{"compound": "Ag2InGaO4", "space_group": "P-3m1", "method": "r²SCAN", "Pugh's ratio B/G": 3.92, "P-wave velocity VP [km/s]": 5.08, "vt [km/s]": 2.22, "Debye-averaged speed of sound [km/s]": 2.50, "T_Debye [K]": 314, "κL,min [W/(m·K)]": 0.94}